Computed values

Compound & Space group & Case & Functional & Remark & Result \\
\hline
Sr2BN2F & Pnma & Si on B's site & HSE06 & - & transition level above valence band (+1/0) 1.24 eV; transition level below conduction band (+1/0) 2.50 eV; transition level above valence band (0/-1) 1.95 eV; transition level below conduction band (0/-1) 1.79 eV \\
MgGa2SiN4 & I-42m & N vacancy & DD-RSH-CAM & - & transition level above valence band (0/-1) 4.38 eV; transition level below conduction band (0/-1) 0.45 eV \\
orthorhombic KGeO(PO₄) & Pna2₁ & C at the O position, Wyckoff site 4a, x = 0.11, y = 0.81, z = 0.53 & HSE06 & - & transition level above valence band (+2/+1) 2.09 eV; transition level below conduction band (+2/+1) 3.55 eV; transition level above valence band (-1/-2) 4.91 eV; transition level below conduction band (-1/-2) 0.73 eV \\
SnGeO4 & Cmmm & Ge on Sn's site & HSE06 & - & transition level above valence band (+1/0) 0.33 eV; transition level below conduction band (+1/0) 2.64 eV \\
monoclinic Ba₂TiS₄ & P2₁/m & La at the Ba position, 2e Wyckoff site, (x, y, z) = (0.21, 0.25, 0.04) & r²SCAN+rVV10 with HSE06 band edges & further charges may be stable & transition level above valence band (+1/0) 2.51 eV; transition level below conduction band (+1/0) 0.79 eV \\
AgCdInS3 & Cm & S vacancy, site 2a at 0.5 0 0.25 & HSE06 & further charges may be stable & transition level above valence band (+2/0) 0.32 eV; transition level below conduction band (+2/0) 0.94 eV \\
monoclinic Ag₆W₃O₈(TeO₃)₄ & C2/c & Te vacancy, 8f lattice site located at 0.23, 0.37, 0.65 & r²SCAN with HSE06 band edges & - & transition level above valence band (+1/0) 0.61 eV; transition level below conduction band (+1/0) 3.28 eV; transition level above valence band (0/-1) 0.66 eV; transition level below conduction band (0/-1) 3.22 eV; transition level above valence band (-3/-4) 1.42 eV; transition level below conduction band (-3/-4) 2.47 eV \\
monoclinic Cu₂Al₂Te₃Se & C2 & Er at the Cu position & r²SCAN+rVV10 with HSE06 band edges & further charges may be stable; 4f levels left out & transition level above valence band (+2/0) 1.01 eV; transition level below conduction band (+2/0) 1.03 eV; transition level above valence band (0/-2) 1.99 eV; transition level below conduction band (0/-2) 0.06 eV \\
CdZnGe2P4 & I-4 & Al on Ge's site, site 2d at 0 0.5 0.75 & HSE06 & - & transition level above valence band (0/-1) 0.03 eV; transition level below conduction band (0/-1) 1.82 eV \\
orthorhombic CaF₂ & - & Cl at the F position, multiplicity 4, Wyckoff letter c, fractional position 0.48, 0.25, 0.84 & HSE06 & further charges may be stable & transition level above valence band (+4/+2) 0.06 eV; transition level below conduction band (+4/+2) 9.96 eV; transition level above valence band (+2/0) 1.63 eV; transition level below conduction band (+2/0) 8.39 eV \\
SrLa2O4 & Fd-3m & Cr on La's site & r²SCAN with HSE06 band edges & - & transition level above valence band (0/-1) 3.93 eV; transition level below conduction band (0/-1) 1.22 eV; transition level above valence band (-1/-3) 4.76 eV; transition level below conduction band (-1/-3) 0.38 eV \\
tetragonal AgCd₂AlTe₄ & I-42m & Cd-on-Ag antisite defect & r²SCAN+rVV10 with HSE06 band edges & - & transition level above valence band (+1/0) 1.81 eV; transition level below conduction band (+1/0) 0.02 eV \\
Ga2TeS4 & I4/m & As on S's site & HSE06 & - & transition level above valence band (+1/0) 0.22 eV; transition level below conduction band (+1/0) 2.36 eV; transition level above valence band (0/-1) 0.56 eV; transition level below conduction band (0/-1) 2.02 eV \\
titanite-type CaGe2O5 & C2/c & Ca on Ge's site, site 4a at 0 0 0 & DD-RSH-CAM & - & transition level above valence band (+2/-1) 1.98 eV; transition level below conduction band (+2/-1) 4.38 eV; transition level above valence band (-1/-2) 3.03 eV; transition level below conduction band (-1/-2) 3.34 eV \\
monoclinic AgInW₂O₈ & P2/c & O vacancy, Wyckoff site 4g, x = 0.15, y = 0.13, z = 0.62 & HSE06 & - & transition level above valence band (+2/+1) 1.76 eV; transition level below conduction band (+2/+1) 1.76 eV \\
orthorhombic MgSeO₄ & Pnma & Al at the Mg position & HSE06 & - & transition level above valence band (+1/-1) 4.03 eV; transition level below conduction band (+1/-1) 1.60 eV; transition level above valence band (-1/-2) 4.99 eV; transition level below conduction band (-1/-2) 0.64 eV; transition level above valence band (-2/-3) 5.16 eV; transition level below conduction band (-2/-3) 0.47 eV \\
leiteite ZnAs₂O₄ & - & As vacancy, 4e Wyckoff site, (x, y, z) = (0.01, 0.73, 0.09) & HSE06 & - & transition level above valence band (-1/-3) 3.77 eV; transition level below conduction band (-1/-3) 1.07 eV \\
rocksalt BaS & - & Cl at the S position & r²SCAN+rVV10 with HSE06 band edges & - & transition level above valence band (+1/0) 3.08 eV; transition level below conduction band (+1/0) 0.04 eV \\
wurtzite AlN & - & Ca at the Al position next to S at the N position & PBE0 & - & transition level above valence band (+2/+1) 0.55 eV; transition level above valence band (+1/0) 1.13 eV \\
monoclinic AgCdInSe₃ & Cm & Ag-on-Cd antisite defect & r²SCAN+rVV10 with HSE06 band edges & - & transition level above valence band (0/-1) 0.23 eV; transition level below conduction band (0/-1) 0.51 eV \\
triclinic DyPSe₃S & P-1 & N at the S position & HSE06 & further charges may be stable; 4f levels left out & transition level above valence band (+1/-1) 0.67 eV; transition level below conduction band (+1/-1) 1.46 eV \\
tetragonal Ca₄AsPO & I4mm & Ca vacancy, at (0, 0.5, 0.17) on the 4b Wyckoff position & r²SCAN with HSE06 band edges & further charges may be stable & transition level above valence band (-1/-2) 0.06 eV; transition level below conduction band (-1/-2) 1.97 eV \\
monoclinic Li₅ReO₆ & C2/m & Zn at the Li position, Wyckoff site 4g, x = 0, y = 0.32, z = 0 & r²SCAN with HSE06 band edges & further charges may be stable & transition level above valence band (+1/0) 2.66 eV \\
cubic Sc₂O₃ & - & interstitial Na & HSE06 & further charges may be stable & transition level above valence band (+1/0) 5.11 eV; transition level below conduction band (+1/0) 0.61 eV \\
hexagonal CdSe & P6₃mc & Li at the Cd position, Wyck. 2b, frac. coords. 1/3 2/3 0.25 & r²SCAN+rVV10 with HSE06 band edges & further charges may be stable & transition level above valence band (0/-1) 0.13 eV; transition level below conduction band (0/-1) 1.43 eV \\
amorphous TeO₂ & - & interstitial H, site average & r2SCAN & the same calculation in HSE06 failed its lab check; a learned potential made the glass & transition level above valence band (+1/0) 2.43 eV; transition level above valence band (0/-1) 1.54 eV; transition level above valence band (+1/-1) 1.98 eV \\
tetragonal BaSm₂PtO₅ & P4/mbm & La at the Ba position & HSE06 & 4f levels left out & transition level above valence band (+1/-1) 2.89 eV; transition level below conduction band (+1/-1) 1.01 eV \\
trigonal Zn₂TeSe & P3m1 & F at the Te position & r²SCAN+rVV10 with HSE06 band edges & - & transition level above valence band (+1/-1) 1.19 eV; transition level below conduction band (+1/-1) 0.31 eV \\
tetragonal MgGeN₂ & I-42d & C at the N position & r²SCAN with HSE06 band edges & - & transition level above valence band (+3/+1) 0.39 eV; transition level below conduction band (+3/+1) 3.56 eV; transition level above valence band (+1/0) 0.66 eV; transition level below conduction band (+1/0) 3.30 eV; transition level above valence band (0/-1) 2.06 eV; transition level below conduction band (0/-1) 1.89 eV \\
rhombohedral MgS & R3m & Fe at the Mg position, Wyckoff site 3a, x = 0, y = 0, z = 0 & HSE06 & - & transition level above valence band (+1/0) 1.31 eV; transition level below conduction band (+1/0) 3.22 eV; transition level above valence band (0/-1) 4.29 eV; transition level below conduction band (0/-1) 0.24 eV \\
cubic Sr₆TiO₈ & Fm-3m & O vacancy, 24e Wyckoff site, (x, y, z) = (0.2, 0, 0) & HSE06 & further charges may be stable & transition level above valence band (+2/+1) 2.86 eV; transition level below conduction band (+2/+1) 1.89 eV; transition level above valence band (+1/0) 3.99 eV; transition level below conduction band (+1/0) 0.76 eV \\
ScInSe2 & R3m & In vacancy & r²SCAN+rVV10 with HSE06 band edges & - & transition level above valence band (0/-1) 0.00 eV; transition level below conduction band (0/-1) 0.39 eV \\